[r²SCAN+rVV10] AsCl3 [P2_12_12_1]: magnetic moment = 0.00 μB/formula unit
[DFT-HSE06] AgMn2GaTe4 [I-42m] (remark: not the ground state): magnetic moment = 10.00 μB/formula unit
[DFT-PBEsol] Fe4Zn3 [I4/mmm] (remark: other calculations of this phase find no net moment): magnetic moment = 7.82 μB per formula unit
[r²SCAN+rVV10] CaCu2S2 [P-3m1]: total magnetic moment = 0.00 μB per formula unit
[DFT-r2SCAN] Pa2NiGa4Te2 [I4/mmm]: net magnetic moment = 0.00 μB/formula unit
[r²SCAN+U] Ca2BiCrO6 [Cmc2_1]: magnetic moment = 1.0 μB/formula unit
[DFT-r2SCAN] L12 Fe3Ga: net magnetic moment per formula unit = 7.27 μB
[r²SCAN+rVV10] RuSi2Se2 [P2_1/c]: net magnetic moment = 0.00 μB per formula unit